Simulation summary

Calculations on chromic arsenate (space group Cmmm) with r²SCAN+U yield a shortest As–O bond length of 1.79 angstrom and a shortest Cr–O bond length of 1.94 angstrom.